First-principles data

Within GFN1-xTB (tight binding), GaAs [P63/mmc] is found to have a volume of the unit cell of 79.19 Å³ and a number of atoms in the cell of 4.
Within r²SCAN+rVV10, cesium rubidium sodium bromide (CsRbNa₂Br₄) [P2/m, monoclinic] is found to have a volume of the unit cell of 269.4 Å³ and a number of atoms in the cell of 8.
Within r²SCAN+U, bismuth iron oxide (Bi₂FeO₅) [P2₁, monoclinic] is found to have a volume of the unit cell of 229.9 Å³ and a number of formula units Z of 2.
Within HSE06, Cl4 F2 K2 S1 [I4/mmm, tetragonal] is found to have a volume of the unit cell (Z = 2) of 434.3 Å³ and a volume per atom of 24.13 Å³.
intermetallic Nb₂Co₃Al [P4/mmm, tetragonal] was studied in r2SCAN, where its volume of the unit cell equals 77.86 Å³, its number of formula units Z equals 1 and its volume per atom equals 12.98 Å³.
intermetallic Sm₃IrIn₅ [P6̄2m, hexagonal] was studied in r2SCAN, where its volume of the unit cell (9 atoms) equals 228.6 Å³.
Within rigid-ion Morse (force field), MgZn3O4 [P3m1] is found to have a volume of the unit cell (16 atoms) of 187.7 Å³.
B1 Ga3 N1 Sb3 [Cm, monoclinic] was studied in MACE-MPA-0 (machine-learned potential) (remark: doubtful: it relaxed to a cell whose proportions differ from the given one's by over 8%), where its volume of the unit cell (16 atoms) equals 364.3 Å³ and its volume per atom equals 22.77 Å³.
Within PBEsol, HfAgZn6 [P4/mmm] is found to have a volume of the unit cell (8 atoms) of 120.8 Å³.
intermetallic FeBe₄Al [F4̄3m, cubic] was studied in LDA, where its volume of the unit cell (24 atoms) equals 203.5 Å³.
Within r2SCAN, lanthanum indium scandium oxide (La₅InSc₂O₁₂) [P1, triclinic] is found to have a volume of the unit cell (Z = 1) of 317.1 Å³.
wolframite-type MgWO₄ [P2/c, monoclinic] was studied in r2SCAN, where its volume of the unit cell (Z = 2) equals 131.2 Å³.
Within r2SCAN, zirconium titanium niobium nitride (ZrTi₂NbN₄) [P4/mmm, tetragonal] is found to have a volume of the unit cell (8 atoms) of 84.44 Å³.
Ni10HgAu [C2/m] was studied in SevenNet-0 (machine-learned potential), where its volume of the unit cell equals 291.6 Å³ and its number of atoms in the cell equals 24.
Within r2SCAN, vanadium molybdenum carbide (VMoC) [I4̄m2, tetragonal] is found to have a volume of the unit cell (Z = 4) of 141.8 Å³.
intermetallic Fe₃Ni₃Pt [I4mm, tetragonal] was studied in SevenNet-0 (machine-learned potential), where its volume of the unit cell (14 atoms) equals 162.9 Å³.
diamond cubic Si [Fd-3m] was studied in LDA, where its volume of the unit cell equals 156.5 Å³ and its number of atoms in the cell equals 8.
PtIr3Ge2Si2 [Amm2] was studied in MACE-MPA-0 (machine-learned potential), where its volume of the unit cell equals 232.4 Å³ and its number of atoms in the cell equals 16.
intermetallic Zr₇Cr₆ [R3̄m, rhombohedral] was studied in PBEsol, where its volume of the unit cell (hexagonal axes, 39 atoms) equals 648.5 Å³.
Ni3Ti-type ZrPd₃ was studied in r²SCANh, where its volume of the unit cell (Z = 4) equals 254.2 Å³ and its volume per atom equals 15.89 Å³.
Within PBEsol, B1 C1 Co2 Dy1 [I4mm, tetragonal] is found to have a volume of the unit cell (Z = 2) of 110.4 Å³.
potassium platinum bromide (K₂PtBr₄) [P4/mmm, tetragonal] was studied in r2SCAN, where its volume of the unit cell equals 238.1 Å³ and its number of atoms in the cell equals 7.
N1 O2 Sb1 Sr1 [Ima2, orthorhombic] was studied in MACE-MPA-0+D3(BJ) (machine-learned potential), where its volume of the unit cell equals 269.5 Å³ and its number of atoms in the cell equals 20.
Within r2SCAN, intermetallic Sc₅NiRu₄ [P4/mmm, tetragonal] is found to have a volume of the unit cell (10 atoms) of 161.4 Å³.